{"formula": "Lu2Co2P2N", "sg": "C2/m", "xc": "r²SCAN", "total magnetic moment [μB per formula unit]": 2.29}